KPaGeO5 (C2/c) / r²SCAN shifted to the HSE06 gap / refractive index extrapolated to infinite wavelength 1.78 / high-frequency dielectric constant 3.16 / real refractive index (589 nm) 1.80 / long-wavelength refractive-index anisotropy 0.057 / 589 nm birefringence 0.060 / Abbe number Vd 43
triclinic LiAsSe2 (P1, triclinic) / r²SCAN shifted to the HSE06 gap / refractive index extrapolated to infinite wavelength 3.18 / high-frequency dielectric constant 10.1 / real refractive index (589 nm) 3.93 / long-wavelength refractive-index anisotropy 0.286 / 589 nm birefringence 0.543 / direct absorption edge (α = 1 μm⁻¹) 1.46 eV
trigonal NiCaIO6 (P312, trigonal) / r²SCAN shifted to the HSE06 gap / refractive index extrapolated to infinite wavelength 2.03 / high-frequency dielectric constant 4.12 / real refractive index (589 nm) 2.18 / long-wavelength refractive-index anisotropy 0.283 / 589 nm birefringence 0.430 / direct absorption edge (α = 1 μm⁻¹) 2.31 eV
trigonal ScSrTlBr6 (P-31c, trigonal) / r²SCAN+rVV10 shifted to the HSE06 gap / refractive index extrapolated to infinite wavelength 1.88 / high-frequency dielectric constant 3.54 / real refractive index (589 nm) 1.94 / long-wavelength refractive-index anisotropy 0.017 / 589 nm birefringence 0.016 / Abbe number Vd 20
tetragonal NpCoK2O6 (I4/mmm, tetragonal) / r²SCAN+U shifted to the HSE06 gap / refractive index extrapolated to infinite wavelength 2.29 / high-frequency dielectric constant 5.23 / real refractive index (589 nm) 2.50 / long-wavelength refractive-index anisotropy 0.436 / 589 nm birefringence 0.660 / direct absorption edge (α = 1 μm⁻¹) 2.86 eV
monoclinic Ga2Te2Se (Cc, monoclinic) / r²SCAN+rVV10 shifted to the HSE06 gap / refractive index extrapolated to infinite wavelength 2.85 / high-frequency dielectric constant 8.10 / real refractive index (589 nm) 3.25 / long-wavelength refractive-index anisotropy 0.051 / 589 nm birefringence 0.143 / direct absorption edge (α = 1 μm⁻¹) 2.21 eV
CsNaMg2Sb2 (P4mm) / r²SCAN+rVV10 shifted to the HSE06 gap / refractive index extrapolated to infinite wavelength 2.74 / high-frequency dielectric constant 7.53 / real refractive index (589 nm) 3.34 / long-wavelength refractive-index anisotropy 0.058 / 589 nm birefringence 0.136 / direct absorption edge (α = 1 μm⁻¹) 1.55 eV
hexagonal ordered NaSe0.5S0.5 (P-6m2, hexagonal) / r²SCAN shifted to the HSE06 gap / refractive index extrapolated to infinite wavelength 2.07 / high-frequency dielectric constant 4.30 / real refractive index (589 nm) 2.22 / long-wavelength refractive-index anisotropy 0.502 / 589 nm birefringence 0.703 / direct absorption edge (α = 1 μm⁻¹) 1.79 eV
cubic KRb2AsF6 (Fm-3m, cubic) / r²SCAN shifted to the HSE06 gap / refractive index extrapolated to infinite wavelength 1.54 / high-frequency dielectric constant 2.36 / real refractive index (589 nm) 1.56 / Abbe number Vd 41 / direct absorption edge (α = 1 μm⁻¹) 5.92 eV / calculated onset energy in excess of the band gap Eg 0.01 eV
monoclinic VTlF4 (P2_1/m, monoclinic) / r²SCAN+U shifted to the HSE06 gap / refractive index extrapolated to infinite wavelength 1.67 / high-frequency dielectric constant 2.79 / real refractive index (589 nm) 1.69 / long-wavelength refractive-index anisotropy 0.034 / 589 nm birefringence 0.035 / Abbe number Vd 42
Rb3ThU2O9 (P3m1) / r²SCAN+U shifted to the HSE06 gap / refractive index extrapolated to infinite wavelength 1.99 / high-frequency dielectric constant 3.95 / real refractive index (589 nm) 2.04 / long-wavelength refractive-index anisotropy 0.002 / 589 nm birefringence 0.002 / Abbe number Vd 27
triclinic C13H9AlBCl6N (P-1, triclinic) / r²SCAN+rVV10 shifted to the HSE06 gap / refractive index extrapolated to infinite wavelength 1.84 / high-frequency dielectric constant 3.40 / real refractive index (589 nm) 1.96 / long-wavelength refractive-index anisotropy 0.453 / 589 nm birefringence 0.605 / direct absorption edge (α = 1 μm⁻¹) 2.56 eV
BaGa2UCl8 (Pmmm) / r²SCAN+rVV10 shifted to the HSE06 gap / refractive index extrapolated to infinite wavelength 1.96 / high-frequency dielectric constant 3.83 / real refractive index (589 nm) 2.09 / long-wavelength refractive-index anisotropy 0.030 / 589 nm birefringence 0.084 / direct absorption edge (α = 1 μm⁻¹) 2.18 eV
orthorhombic Mn2Ca3O7 (Cmc2_1, orthorhombic) / r²SCAN+U shifted to the HSE06 gap / refractive index extrapolated to infinite wavelength 2.34 / high-frequency dielectric constant 5.46 / real refractive index (589 nm) 2.51 / long-wavelength refractive-index anisotropy 0.025 / 589 nm birefringence 0.082 / direct absorption edge (α = 1 μm⁻¹) 2.81 eV
triclinic C22H10Cl4N2 (P-1, triclinic) / r²SCAN+rVV10 shifted to the HSE06 gap / refractive index extrapolated to infinite wavelength 2.00 / high-frequency dielectric constant 3.99 / real refractive index (589 nm) 2.43 / long-wavelength refractive-index anisotropy 0.614 / 589 nm birefringence 0.702 / direct absorption edge (α = 1 μm⁻¹) 2.03 eV
TlSi3BO8 (P-1) / r²SCAN shifted to the HSE06 gap / refractive index extrapolated to infinite wavelength 1.68 / high-frequency dielectric constant 2.83 / real refractive index (589 nm) 1.70 / long-wavelength refractive-index anisotropy 0.018 / 589 nm birefringence 0.020 / Abbe number Vd 50
monoclinic Co5KSe8 (C2/m, monoclinic) / r²SCAN shifted to the HSE06 gap / refractive index extrapolated to infinite wavelength 4.58 / high-frequency dielectric constant 21.0 / real refractive index (589 nm) 3.10 / long-wavelength refractive-index anisotropy 0.725 / 589 nm birefringence 0.846 / direct absorption edge (α = 1 μm⁻¹) 0.96 eV
rhombohedral CrAl3S6 (R3, rhombohedral) / r²SCAN shifted to the HSE06 gap / refractive index extrapolated to infinite wavelength 2.59 / high-frequency dielectric constant 6.72 / real refractive index (589 nm) 2.76 / long-wavelength refractive-index anisotropy 0.071 / 589 nm birefringence 0.098 / Abbe number Vd 11
cubic PbRa2TeO6 (Fm-3m, cubic) / r²SCAN shifted to the HSE06 gap / refractive index extrapolated to infinite wavelength 2.12 / high-frequency dielectric constant 4.50 / real refractive index (589 nm) 2.20 / Abbe number Vd 19 / direct absorption edge (α = 1 μm⁻¹) 4.02 eV / calculated onset energy in excess of the band gap Eg 1.26 eV
Ba2CaSb2 (P21/c) / r²SCAN+rVV10 shifted to the HSE06 gap / refractive index extrapolated to infinite wavelength 2.77 / high-frequency dielectric constant 7.67 / real refractive index (589 nm) 3.56 / long-wavelength refractive-index anisotropy 0.056 / 589 nm birefringence 0.076 / direct absorption edge (α = 1 μm⁻¹) 1.94 eV
triclinic C4H10N8O6 (P-1, triclinic) / r²SCAN+rVV10 shifted to the HSE06 gap / refractive index extrapolated to infinite wavelength 1.80 / high-frequency dielectric constant 3.24 / real refractive index (589 nm) 1.89 / long-wavelength refractive-index anisotropy 0.514 / 589 nm birefringence 0.649 / Abbe number Vd 8.8
tetragonal Bi3SrO4I3 (I4mm, tetragonal) / r²SCAN+rVV10 shifted to the HSE06 gap / refractive index extrapolated to infinite wavelength 2.53 / high-frequency dielectric constant 6.41 / real refractive index (589 nm) 2.78 / long-wavelength refractive-index anisotropy 0.177 / 589 nm birefringence 0.141 / direct absorption edge (α = 1 μm⁻¹) 2.16 eV
CoFeO4B warwickite / r²SCAN+U shifted to the HSE06 gap / refractive index extrapolated to infinite wavelength 2.04 / high-frequency dielectric constant 4.15 / real refractive index (589 nm) 2.14 / long-wavelength refractive-index anisotropy 0.058 / 589 nm birefringence 0.067 / direct absorption edge (α = 1 μm⁻¹) 2.79 eV
rhombohedral NaBO2 (sodium metaborate) (R-3c, rhombohedral) / r²SCAN shifted to the HSE06 gap / refractive index extrapolated to infinite wavelength 1.54 / high-frequency dielectric constant 2.37 / real refractive index (589 nm) 1.55 / long-wavelength refractive-index anisotropy 0.097 / 589 nm birefringence 0.101 / Abbe number Vd 70 [measured: refractive index 1.57 (at 589 nm, middle principal value)]
LiBO2 (P21/c) / r²SCAN shifted to the HSE06 gap / refractive index extrapolated to infinite wavelength 1.57 / high-frequency dielectric constant 2.45 / real refractive index (589 nm) 1.58 / long-wavelength refractive-index anisotropy 0.120 / 589 nm birefringence 0.124 / Abbe number Vd 76
alpha-niobium(IV) oxide / r²SCAN shifted to the HSE06 gap / refractive index extrapolated to infinite wavelength 2.89 / high-frequency dielectric constant 8.37 / real refractive index (589 nm) 2.82 / long-wavelength refractive-index anisotropy 0.283 / 589 nm birefringence 0.666 / direct absorption edge (α = 1 μm⁻¹) 1.71 eV [measured: electronic permittivity 7.4 (low-temperature tetragonal, along c, 298 K, IR reflectance oscillator fit)]
monoclinic C3H4N4O (P2_1/c, monoclinic) / r²SCAN+rVV10 shifted to the HSE06 gap / refractive index extrapolated to infinite wavelength 1.75 / high-frequency dielectric constant 3.08 / real refractive index (589 nm) 1.79 / long-wavelength refractive-index anisotropy 0.413 / 589 nm birefringence 0.449 / Abbe number Vd 33
triclinic Gd4CaO7 (P-1, triclinic) / r²SCAN shifted to the HSE06 gap / refractive index extrapolated to infinite wavelength 1.97 / high-frequency dielectric constant 3.87 / real refractive index (589 nm) 2.00 / long-wavelength refractive-index anisotropy 0.045 / 589 nm birefringence 0.048 / Abbe number Vd 41
triclinic TiVP2O8 (P1, triclinic) / r²SCAN+U shifted to the HSE06 gap / refractive index extrapolated to infinite wavelength 1.88 / high-frequency dielectric constant 3.55 / real refractive index (589 nm) 1.91 / long-wavelength refractive-index anisotropy 0.182 / 589 nm birefringence 0.131 / direct absorption edge (α = 1 μm⁻¹) 1.67 eV
monoclinic CaSr3N2Cl2 (Cm, monoclinic) / r²SCAN shifted to the HSE06 gap / refractive index extrapolated to infinite wavelength 2.05 / high-frequency dielectric constant 4.19 / real refractive index (589 nm) 2.15 / long-wavelength refractive-index anisotropy 0.007 / 589 nm birefringence 0.004 / Abbe number Vd 13
monoclinic SnPu2Cl8 (C2/m, monoclinic) / r²SCAN+rVV10 shifted to the HSE06 gap / refractive index extrapolated to infinite wavelength 1.92 / high-frequency dielectric constant 3.70 / real refractive index (589 nm) 1.96 / long-wavelength refractive-index anisotropy 0.128 / 589 nm birefringence 0.144 / Abbe number Vd 31
orthorhombic NH4BH4 (Pma2, orthorhombic) / r²SCAN+rVV10 shifted to the HSE06 gap / refractive index extrapolated to infinite wavelength 1.62 / high-frequency dielectric constant 2.61 / real refractive index (589 nm) 1.63 / long-wavelength refractive-index anisotropy 0.009 / 589 nm birefringence 0.009 / Abbe number Vd 50